Simulation summary

r2SCAN meta-GGA run on GaBe3Ta2 (#194) finished: unit cell volume (12 atoms) = 147.7 Å³
optB88-vdW run on WMoSe2Te2 (P3m1) finished: unit-cell volume (6 atoms) = 146.5 Å³, volume per atom = 24.42 Å³
r2SCAN meta-GGA run on AgCaSr (#12) finished: unit cell volume (Z = 4) = 425.9 Å³
MACE-MPA-0 (machine-learned potential) run on Hf3Zr2SnO2 (C2) finished: unit-cell volume (16 atoms) = 285.7 Å³
r2SCAN+rVV10 run on HgCuPCl (#141) finished: cell volume V (Z = 16) = 1718 Å³
r2SCAN meta-GGA run on VZr4C4 (#87) finished: cell volume V (Z = 2) = 245.7 Å³, volume per atom = 13.65 Å³
DFT-LDA run on rock-salt GaTe (Fm-3m) finished: unit-cell volume = 194.3 Å³, number of formula units Z = 4
r2SCAN meta-GGA run on NbSr2N3 (#15) finished: unit cell volume (48 atoms) = 851.4 Å³, volume per atom = 17.74 Å³
r2SCAN meta-GGA run on marcasite-type FeSe2 (Pnnm) finished: conventional cell volume (Z = 2) = 98.68 Å³, volume per atom = 16.45 Å³
MACE-MPA-0+D3(BJ) (machine-learned potential) run on Y2STeSe (Cm) finished: unit cell volume = 849.4 Å³, number of atoms in the cell = 30, volume per atom = 28.31 Å³
HISS run on SnSi4O9 (#5) finished: unit-cell volume = 309.1 Å³, number of atoms in the cell = 28
DFT-LDA run on Cu2AgAu3 (#123) finished: volume of the unit cell = 88.02 Å³, number of atoms in the cell = 6